{"compound": "Tl3AsSe3", "space_group": "R3m", "method": "BLYP", "remark": "it relaxed far from the starting structure", "cell volume V (hexagonal axes, 21 atoms) [Å³]": 852.6}
{"compound": "Mg₂ZnO₃", "space_group": "R3m, #160", "method": "r2SCANh", "cell volume V (hexagonal axes) [Å³]": 211.1, "number of atoms in the cell": 18, "volume per atom [Å³]": 11.73}
{"compound": "CdZnSn₂O₆", "space_group": "R3, #146", "method": "PBE+D3", "cell volume V (hexagonal axes, 30 atoms) [Å³]": 381.0}
{"compound": "Y₂Pb₃O₂", "space_group": "I4/mmm, #139", "method": "r2SCAN", "cell volume V [Å³]": 309.0, "number of formula units Z": 2}
{"compound": "TiPd₅P", "space_group": "P4/mmm, #123", "method": "vdW-DF-C09", "cell volume V (Z = 1) [Å³]": 103.0}
{"compound": "CuSi₂P₃", "space_group": "Imm2, #44", "method": "r2SCAN+rVV10", "cell volume V (Z = 2) [Å³]": 212.8, "volume per atom [Å³]": 17.73}
{"compound": "TaNi₆Sb", "space_group": "P4/mmm, #123", "method": "MACE-MPA-0 (machine-learned potential)", "cell volume V (8 atoms) [Å³]": 101.7}
{"compound": "Pb4SnGeBr12", "space_group": "C2/m", "method": "rVV10", "cell volume V [Å³]": 1236, "number of formula units Z": 2, "volume per atom [Å³]": 34.32}
{"compound": "Nb2GaC", "space_group": "R-3m", "method": "PET-MAD-S 1.6 (machine-learned potential)", "cell volume V (hexagonal axes, Z = 3) [Å³]": 174.4}
{"compound": "WTaSeTe₃", "space_group": "Pm, #6", "method": "MACE-MPA-0 (machine-learned potential)", "cell volume V [Å³]": 318.1, "number of formula units Z": 2}
{"compound": "LiCo₂GaS₄", "space_group": "I-42m, #121", "method": "r2SCAN", "cell volume V (Z = 2) [Å³]": 303.3, "volume per atom [Å³]": 18.95}
{"compound": "BeZnSi₂As₄", "space_group": "I-4, #82", "method": "HSE06", "cell volume V (Z = 2) [Å³]": 323.4}
{"compound": "Cd3Zn2STe4", "space_group": "Cm", "method": "r2SCAN", "cell volume V [Å³]": 605.9, "number of formula units Z": 2, "volume per atom [Å³]": 30.29}
{"compound": "Sb₃AlN₃P", "space_group": "P3m1, #156", "method": "HISS+SOC", "cell volume V (Z = 1) [Å³]": 171.1, "volume per atom [Å³]": 21.39}
{"compound": "BiTa3O9", "space_group": "P21/m", "method": "r2SCAN", "cell volume V [Å³]": 335.4, "number of formula units Z": 2, "volume per atom [Å³]": 12.90}
{"compound": "LaLuSe₂F₂", "space_group": "Amm2, #38", "method": "r2SCAN", "cell volume V [Å³]": 283.7, "number of formula units Z": 2}
{"compound": "Bi2Ta6O19", "space_group": "P63/mcm", "method": "r2SCAN", "cell volume V (54 atoms) [Å³]": 693.9}
{"compound": "GaAlP₂", "space_group": "P-4m2, #115", "method": "PBE+D3(BJ)", "cell volume V [Å³]": 80.89, "number of formula units Z": 1, "volume per atom [Å³]": 20.22}
{"compound": "Ca₂IrPdN₂", "space_group": "Pmmm, #47", "method": "PET-OMat-S (machine-learned potential)", "cell volume V (6 atoms) [Å³]": 102.1}
{"compound": "La2CoCuZn", "space_group": "P21/m", "method": "r2SCAN", "cell volume V (10 atoms) [Å³]": 216.5}
{"compound": "NdPd₃S₄", "space_group": "Pm-3n, #223", "method": "r2SCAN", "cell volume V [Å³]": 305.4, "number of atoms in the cell": 16}
{"compound": "TaNbS2Cl6", "space_group": "P-1", "method": "r2SCAN+rVV10", "cell volume V [Å³]": 505.8, "number of formula units Z": 2}
{"compound": "K₂HF", "space_group": "P4/mmm, #123", "method": "PET-OMAD-S (machine-learned potential)", "cell volume V [Å³]": 79.65, "number of formula units Z": 1}
{"compound": "Sr₂TiTaO₆", "space_group": "P4/mmm, #123", "method": "PBEsol", "cell volume V (Z = 1) [Å³]": 124.9}
{"compound": "MgCdHf2O6", "space_group": "Pmn21", "method": "PET-OMAD-S (machine-learned potential)", "cell volume V [Å³]": 234.2, "number of formula units Z": 2}
{"compound": "AuAlSe₂", "space_group": "R3m, #160", "method": "PET-OMat-S (machine-learned potential)", "cell volume V (hexagonal axes, 12 atoms) [Å³]": 320.3, "volume per atom [Å³]": 26.69}
{"compound": "Sc2Ga2SiO8", "space_group": "C2/m", "method": "PBEsol", "cell volume V [Å³]": 300.1, "number of atoms in the cell": 26}
{"compound": "Hf₂Ge", "space_group": "I4/mcm, #140", "method": "r2SCAN+SOC", "cell volume V [Å³]": 229.9, "number of formula units Z": 4}
{"compound": "Sr4HfNb3O12", "space_group": "P-1", "method": "SevenNet-0 (machine-learned potential)", "cell volume V (20 atoms) [Å³]": 272.7}
{"compound": "NaBeSb", "space_group": "P6₃/mmc, #194", "method": "r2SCAN", "cell volume V (Z = 2) [Å³]": 139.0, "volume per atom [Å³]": 23.16}
{"compound": "BaSrScFeO₆", "space_group": "F-43m, #216", "method": "r2SCAN", "cell volume V (Z = 4) [Å³]": 496.5}
{"compound": "mu-phase Ta₇Ni₆", "method": "AM05", "cell volume V (hexagonal axes, 39 atoms) [Å³]": 547.0}